DFT results

DFT-r2SCAN predicts that tetragonal Ca4Sr5 in #139 has a hydrostatic bulk modulus of 14.0 GPa.

DFT-HSE06 gives rhombohedral CuSr2O2Br in #166 a theoretical least direct gap of 4.27 eV, a density of 4.33 g/cm³ and an energy above competing phases of -50 meV/atom.

PBEsol+DMFT at 600 K with a fixed double counting gives tetragonal Pd3Ni2 in #123 a magnetic ions' share of the states at the poorer edge of the gap by DMFT, taken as 0 if there is no gap or a wide band sets it of 0.00 %.

DFT-PBEsol predicts that rhombohedral Pb3FeSeTe3 in #160 (remark: not the ground state) has a theoretical band gap of 0.00 eV.

r²SCAN+rVV10 shifted to the HSE06 gap predicts that orthorhombic YKP2Se6 in #19 has a refractive index at long wavelengths of 2.52, an electronic permittivity of 6.37, a refractive index at 589 nm of 2.72, a birefringence at long wavelengths of 0.073, a birefringence at 589 nm of 0.073 and a Abbe number of 9.1.

r²SCAN+rVV10 gives rhombohedral GdRbSe2 in #166 a distance to the next valence band of its spin of 0.00 eV.

DFT-HSE06 gives monoclinic BaCF in #12 a volume of 21.5 Å³/atom.

DFT-r2SCAN gives rhombohedral SnRh6Ba2As in #148 a reflectance (450 nm) of 54 %, a reflectance (550 nm) of 54 %, a reflectance (633 nm) of 57 % and a reflectance (650 nm) of 58 %.

r²SCAN+rVV10 predicts that triclinic C14H8Cl2N2O4 in #2 has a volume of 10.5 Å³/atom.

PET-OMAD-S (machine-learned potential) predicts that L12 Ru3Nb (+2% uniaxial strain along [001]) has a volume of 14.3 Å³/atom.

DFT-r2SCAN predicts that monoclinic Zr5HfN6 in #12 has a colour CIELAB (L*) of 97, a colour CIELAB (a*) of -2, a colour CIELAB (b*) of 8 and a colour CIELAB (C*) of 8.

DFT-r2SCAN predicts that tetragonal Ir3RuY2P4 in #115 has an absorption of a small sphere in water (400 to 700 nm) of 13 μm²/μm³ and an absorption of a small sphere in water (700 to 1350 nm) of 7.0 μm²/μm³.

r²SCAN+rVV10 gives rhombohedral ScY3O6 in #146 a shear modulus of 70 GPa and a Young's modulus of 183 GPa.

DFT-PBEsol gives monoclinic ZnIn2GeN4 in #6 a lowest optical phonon at the zone centre (negative if imaginary) of 83.24 cm⁻¹.

MACE-MPA-0 (machine-learned potential) gives hexagonal GaInV4C2 in #187 (1 + 1 superlattice) a formation energy of -0.47 eV/atom.

SG4 predicts that NiAs-type PtSn in P63/mmc (+0.75% biaxial strain in the (0001) plane) has a density of states within about 0.2 eV of the Fermi level of 0.364 states/eV per atom, a mean Fermi velocity of 9.893 10⁵ m/s, an energy relative to the unstrained cell of 2.082 meV/atom and a mean in-plane stress, positive in tension of 2.050 GPa.

DFT-r2SCAN gives the cubic Al16Pt7Zr6(1 1 0) surface in #225 (terminated by Zr2Pt3Al8 over 2 Al and, on the other side, terminated by 2 Al over 2 Zr) a mean surface energy of 1.81 J/m² and a mean tensile surface stress averaged over directions of 2.5 N/m.

DFT-HSE06 gives tetragonal IrMoTa2 in #123 an elastic Debye temperature of 309.9 K.

r²SCAN+SOC predicts that conduction-band electrons in rhombohedral LaGa3B4O12 in #155 has a Seebeck coefficient at 300 K (doping 1e+18 per cm³) of -615 μV/K, a Seebeck coefficient at 300 K (doping 1e+19 per cm³) of -418 μV/K, a Seebeck coefficient at 300 K (doping 1e+20 per cm³) of -228 μV/K and a Seebeck coefficient at 300 K (doping 1e+21 per cm³) of -72 μV/K.

r²SCAN+U+rVV10 gives the (0 0 1) face of orthorhombic cesium tetrachloroferrate(III) in #62 (terminated by Cl over Cl and CsCl2, from the bulk band edges) a surface ionization energy of 7.92 eV.

r²SCAN+rVV10 shifted to the HSE06 gap gives orthorhombic BeRb2Po2 in #72 a refractive index at 589 nm (along a) of 2.47, a refractive index at 589 nm (along b) of 2.51 and a refractive index at 589 nm (along c) of 2.62.

DFT-r2SCAN predicts that Y3Mg3IrPtCu in P-6 has a reflectance (450 nm) of 55 %, a reflectance (550 nm) of 59 %, a reflectance (633 nm) of 61 % and a reflectance (650 nm) of 60 %.

DFT-r2SCAN predicts that SrSi2O5 in Cmce has a rms displacement at 298 K (O, a) of 0.066 Å, a rms displacement at 298 K (O, b) of 0.066 Å and a rms displacement at 298 K (O, c) of 0.071 Å.

r²SCAN+rVV10 gives Ir (110) deposited on La2Zr2O7 (110) (remark: this method failed a lab check: work of separation) a work of separation of 1.52 J/m².

r²SCAN+U predicts that trigonal CoZnF6 in #163 has a magnetic moment of 0.00 μB/atom.

DFT-r2SCAN predicts that orthorhombic Ga3IrCa4 in #25 has a resistivity times mean free path along worst axis of 40.5 ×10⁻¹⁶ Ω m².

DFT-r2SCAN predicts that trigonal Al6Ga8Ag in #147 has a formation energy of 0.12 eV/atom.

DFT-r2SCAN predicts that monoclinic Pt5Pd5Mo2 in #12 has an interband ε2 (3 eV) of 20 and an interband ε2 (5 eV) of 5.7.

r²SCAN+SOC gives conduction-band electrons in tetragonal Rh2LiSi2 in #127 (remark: The undoped crystal's own electrons and holes change the coefficient by 10 μV/K or more up to 10²¹ per cm³ at 300 K, up to 10²¹ at 600 K and up to 10²¹ at 900 K, and the second set's often at heavier doping and lower temperature too. Those values, of which some even have their sign reversed, hang on the overlap, and on giving electrons and holes the same relaxation time. HSE06 gives these bands no gap) a Seebeck coefficient at 600 K (doping 1e+18 per cm³) of 5 μV/K, a Seebeck coefficient at 600 K (doping 1e+19 per cm³) of 5 μV/K, a Seebeck coefficient at 600 K (doping 1e+20 per cm³) of 5 μV/K and a Seebeck coefficient at 600 K (doping 1e+21 per cm³) of 2 μV/K.

DFT-r2SCAN gives orthorhombic CuAu2Si in #44 a theoretical band gap with spin-orbit coupling of 0.00 eV.

DFT-HSE06 gives monoclinic ZrCrAgS4 in #11 a theoretical band gap of 0.00 eV.

r²SCAN+rVV10 predicts that hexagonal BiSnCs in #186 has a shear modulus of 12.2 GPa, a Young's modulus of 31.1 GPa, a Poisson ratio of 0.27, a density of 5.96 g/cm³, a hydrostatic bulk modulus of 22.5 GPa and a universal anisotropy index of 0.22.